[a learned potential, Reuss's bound at 300 K, on a structure that the potential relaxed and DFT didn't] ilmenite-type MgGeO3 (R-3): Reuss bulk modulus at 300 K from a machine-learning interatomic potential = 184.3 GPa [expt.: bulk modulus 187 GPa (ilmenite, powder, isothermal, K' assumed 4, cubic anvil press XRD)]